DFT results

HgZnTe2 [P-4m2] | r2SCAN+rVV10 and r2SCAN (remark: signs depend on the cell's orientation) | piezoelectric tensor component e15: -0.15 C m⁻² | piezoelectric tensor component e31: -0.06 C m⁻²
Cu3TaSe3S [R3m] | r2SCAN (remark: signs depend on the cell's orientation) | piezoelectric tensor component e15: 0.06 C m⁻² | piezoelectric tensor component e22: 0.08 C m⁻² | piezoelectric tensor component e31: 0.06 C m⁻² | piezoelectric tensor component e33: -0.16 C m⁻²
Sc₂Ba₃Ge₄O₁₄ [C2, no. 5] | r2SCAN (remark: signs depend on the cell's orientation) | piezoelectric tensor component e34: 0.08 C m⁻² | piezoelectric tensor component e36: 0.17 C m⁻²
Zr₂FeS₄ [Cm, no. 8] | r2SCAN and PBEsol+U (remark: signs depend on the cell's orientation) | piezoelectric tensor component e11: 0.28 C m⁻² | piezoelectric tensor component e12: -0.03 C m⁻² | piezoelectric tensor component e13: -0.21 C m⁻² | piezoelectric tensor component e15: 0.19 C m⁻² | piezoelectric tensor component e24: 0.13 C m⁻² | piezoelectric tensor component e26: -0.07 C m⁻²